DFT results

With r²SCAN, we obtain for rhombohedral Sr7Sn2Bi2 in R-3m a shear modulus of 15 GPa and a Young's modulus of 37 GPa.
With r²SCAN, we obtain for cubic ordered Ge0.125Si0.875 in P-43m a shear modulus of 67 GPa and a Young's modulus of 163 GPa.
With r²SCAN, we obtain for monoclinic ordered Li2Mg0.5Hg0.5 in P2_1/m a shear modulus of 12 GPa and a Young's modulus of 32 GPa.
Calculations on NiPt in P-1 with r²SCAN yield a shear modulus of 83.9 GPa, a Poisson ratio of 0.33, a density of 15.9 g/cm³, a hydrostatic bulk modulus of 219 GPa and a universal anisotropy index of 0.45.